| Crystal | Space group | System | Functional | Remark | Result |
|---|---|---|---|---|---|
| Im-3m Na(100) on Im-3m Nb(100), fit 4 | - | - | r2SCAN+rVV10 | - | work of separation W_sep 1.07 J/m^2; minimum atom–atom distance between film and substrate 3.33 angstrom; junction contact potential -0.960 eV |
| Ba6Sb2PN | P2_1/c | - | r2SCAN+rVV10 | - | closest Ba–N contact distance 2.78 angstrom; closest Ba–P contact distance 3.11 angstrom; closest Ba–Sb contact distance 3.49 angstrom |
| ZrPtGe | F-43m | - | r²SCAN | signs depend on the cell's orientation | electronic contribution to the Pockels coefficient r41 1.76 pm/V |
| ZnRu6Hf5 | Immm | - | r²SCAN | - | imaginary part of the interband dielectric function at 0.5 eV 45; imaginary part of the interband dielectric function at 0.75 eV 24; imaginary part of the interband dielectric function at 1 eV 18; imaginary part of the interband dielectric function at 1.25 eV 16; imaginary part of the interband dielectric function at 1.5 eV 19; imaginary part of the interband dielectric function at 2 eV 20 |
| Zr2Hf | P6/mmm | (0001)-plane biaxial strain: -1% | r²SCAN | without LO-TO splitting | highest phonon wavenumber at q = 0 (without LO–TO splitting) 166 cm-1 |
| Pd4Ni3Co | C2/m | - | r²SCAN | - | Fermi-level density of states 1.05 per eV per atom |
| film of tetragonal Cu2ZnGeTe4(001) on cubic ZnRh2O4(100) | - | - | r2SCAN+rVV10 with HSE06 band edges | - | hole barrier from the film into the substrate 1.09 eV; electron barrier from the substrate into the film -1.46 eV |
| Sb3Se2 | R-3m | - | G0W0 from r2SCAN | - | G0W0/r2SCAN relative band narrowing at E_F -1 %; occupied quasiparticle bandwidth from one-shot GW on r2SCAN 5.67 eV; G0W0 quasiparticle weight at the Fermi level (r2SCAN starting point) 0.728 |
| lanthanum diselenide | P2_1/c | 300 K | r2SCAN+rVV10 | - | lattice heat conductivity 2.6 W/m·K; κ_lat without phonon-isotope scattering 2.6 W/m·K; lattice thermal conductivity of a polycrystal with 100 nm grains 1.9 W/m·K; lattice contribution to the thermal diffusivity 1.7 mm²/s; heat capacity at constant volume (C_v) 1.54 MJ/(m³ K); heat-capacity-weighted phonon–phonon linewidth in per cent of frequency 1.3 |
| GaScAg2Se4 | I-4 | - | r2SCAN and r2SCAN+rVV10 | - | static dielectric constant ε_0 9.8 |
| CsNpS2O8 | P2_1/c | - | r²SCAN | - | net magnetization 0.25 T |
| PbPtNb6 | F4_132 | - | r²SCAN | - | heat of formation -0.18 eV per atom |
| delta-tungsten mononitride | - | - | optB86b-vdW | - | lowest zone-center optical phonon frequency (negative if imaginary) 479.1 cm-1 |
| IrRu3V | P2_1/m | - | r²SCAN | - | ⟨V_Bader⟩(V) 9.4 Å^3; ⟨V_Bader⟩(Ru) 14.2 Å^3; ⟨V_Bader⟩(Ir) 16.0 Å^3 |
| Ba3BO3As | P6_3/mmc | H_i, growth conditions most conducive to defect formation | r2SCAN with HSE06 band edges | - | defect formation energy ΔH_D,q (q = -1, E_F = E_V) 2.27 eV |
| Nb2CrRh | P4/mmm | - | r²SCAN | - | bulk modulus K 225 GPa |
| film of monoclinic Bi2O3(010) on hexagonal MoSe2(0001) | - | - | r2SCAN+rVV10 with HSE06 band edges | - | hole barrier from the film into the substrate -0.475 eV |
| SnCu2Sr2 | Immm | - | r²SCAN | - | CIELAB lightness L* 81; CIE a* -2; b* 12; CIELAB chroma C* 12 |
| Al3Au4CuCa2 | P-4m2 | - | r²SCAN | - | computed energy gap 0.00 eV |
| parakeldyshite (ZrNa2Si2O7) | P-1 | - | r²SCAN | - | rms vibrational amplitude of sodium along a single axis at T = 298 K 0.133 angstrom; rms vibrational amplitude of zirconium along a single axis at T = 298 K 0.066 angstrom; rms vibrational amplitude of silicon along a single axis at T = 298 K 0.068 angstrom; rms vibrational amplitude of oxygen along a single axis at T = 298 K 0.095 angstrom |
| silicon(IV) sulfide | P2_1/c | V_S, Wyckoff 4e, fractional coordinates (0.25, 0.14, 0.49), defect formation energy minimized over allowed chemical potentials | r2SCAN+rVV10 with HSE06 band edges | - | formation energy with the Fermi level at midgap 1.24 eV |
| Zn2IrSr(10-10) surface | P6_3/mmc | 3.7 Å thick film | MGGAC | - | vacuum work function 3.95 eV |
| ordered Hf0.5Zr0.5O2 | Pc | (H_i–O_i) defect complex, atomically ordered alloy | PBE0 | - | complex binding energy (> 0 is attractive) for (H_i–O_i)[+] from H_i[+] + O_i[0] 0.08 eV; complex binding energy (> 0 is attractive) for (H_i–O_i)[−] from H_i[+] + O_i[2−] 0.76 eV; complex binding energy (> 0 is attractive) for (H_i–O_i)[3−] from H_i[−] + O_i[2−] 0.38 eV |
| AgCu3Mg4Sb4 | P-43m | - | HSE | - | computed energy gap 0.00 eV |